Computed values

- Ag2SiSe3 (P21/c), native Si interstitial (Si_i), under the most favorable growth conditions for the defect: r2SCAN with HSE06 band edges (remark: further charges may be stable) ΔEf(q = +3) with the Fermi energy at the VBM 1.51 eV, ΔEf(q = +2) with the Fermi energy at the VBM 1.21 eV, ΔEf(q = +1) with the Fermi energy at the VBM 1.80 eV, ΔEf(q = 0) with the Fermi energy at the VBM 2.37 eV, ΔEf(q = -1) with the Fermi energy at the VBM 3.83 eV
- KDy(SO4)2·H2O (P21/c): DFT-r2SCAN C44 32.4 GPa, C55 29.6 GPa, C66 18.1 GPa, C15 2.0 GPa, C25 4.7 GPa, C35 11.6 GPa
- MnYB2 (Pnma), spin-unpolarized: DFT-r2SCAN average volume per atom 11.5 A^3/atom
- Ga2La2TeSe3 (Pm): TPSSh calculated bandgap 0.89 eV
- ordered Ca0.5Sr0.5O2 (C2/m), pressure: 12 GPa: DFT-HSE06 calculated smallest direct gap 4.598 eV
- Sb3AsS2Se4 (Cm): rVV10 lowest q = 0 optical phonon frequency ν_opt (minus sign if imaginary) 37.16 1/cm
- TiBa4Sb4 (P42/nmc): DFT-HSE06 high-frequency dielectric constant ε∞ 8.71, refractive index (RI) 2.95, Δn 0.088, normal-incidence reflectance below the band gap 0.244, electronic contribution to the polarizability 62.1 Å³ per formula unit
- CaNi9Rh3Ge2As5 (Pm): DFT-r2SCAN average volume per atom 13.9 A^3/atom
- MgTlKF4 (I4mm): DFT-r2SCAN effective mass of electrons in the (001) plane 0.41 m0
- MgC2 (magnesium dicarbide) (C2/m): DFT-PBEsol average volume per atom 11.9 A^3/atom
- VAc2CaO6 (P21/c): r2SCAN+U n-type DOS effective mass 4.2 m0, conduction-band effective DOS at 300 K 2.1e+20 per cm³, energy separation to the next conduction band of the same spin 0.01 eV, effective mass of holes 10 m0, hole DOS mass mdh 9.4 m0, effective density of states at the valence band edge at 300 K 7.2e+20 per cm³
- La3Ir0.5Nb0.5O7 (Cmcm), configurationally random alloy: DFT-r2SCAN D_calc 6.84 g/cm³, relative excess volume V^E/V_Vegard 0.5 %